Calculated properties

Ti3SnO8 in P2, holes by HSE06 with spin–orbit coupling → Seebeck coefficient (1e+18 cm⁻³ doping, 900 K) 858 μV K⁻¹, Seebeck coefficient (1e+19 cm⁻³ doping, 900 K) 660 μV K⁻¹, Seebeck coefficient (1e+20 cm⁻³ doping, 900 K) 462 μV K⁻¹, Seebeck coefficient (1e+21 cm⁻³ doping, 900 K) 268 μV K⁻¹
beryllium diphosphide in C2/c, electrons by r2SCAN with spin–orbit coupling (remark: The undoped crystal's own electrons and holes change the coefficient by 10 μV/K or more up to 10¹⁸ per cm³ at 900 K, and the second set's often at heavier doping and lower temperature too. Those values hang on the gap, and on giving electrons and holes the same relaxation time. r2SCAN usually makes a gap too narrow. HSE06 gives these bands a gap of 1.53 eV) → Seebeck coefficient (1e+18 cm⁻³ doping, 900 K) -605 μV K⁻¹, Seebeck coefficient (1e+19 cm⁻³ doping, 900 K) -492 μV K⁻¹, Seebeck coefficient (1e+20 cm⁻³ doping, 900 K) -298 μV K⁻¹, Seebeck coefficient (1e+21 cm⁻³ doping, 900 K) -127 μV K⁻¹
Ca3AsN in Pm-3m, holes by HSE06 with spin–orbit coupling → Seebeck coefficient (1e+18 cm⁻³ doping, 900 K) 581 μV K⁻¹, Seebeck coefficient (1e+19 cm⁻³ doping, 900 K) 385 μV K⁻¹, Seebeck coefficient (1e+20 cm⁻³ doping, 900 K) 206 μV K⁻¹, Seebeck coefficient (1e+21 cm⁻³ doping, 900 K) 83 μV K⁻¹
ZnP in Pbca, electrons by r2SCAN with spin–orbit coupling (remark: The undoped crystal's own electrons and holes change the coefficient by 10 μV/K or more up to 10¹⁸ per cm³ at 900 K, and the second set's often at heavier doping and lower temperature too. Those values hang on the gap, and on giving electrons and holes the same relaxation time. r2SCAN usually makes a gap too narrow. HSE06 gives these bands a gap of 1.41 eV) → Seebeck coefficient (1e+18 cm⁻³ doping, 900 K) -651 μV K⁻¹, Seebeck coefficient (1e+19 cm⁻³ doping, 900 K) -489 μV K⁻¹, Seebeck coefficient (1e+20 cm⁻³ doping, 900 K) -295 μV K⁻¹, Seebeck coefficient (1e+21 cm⁻³ doping, 900 K) -127 μV K⁻¹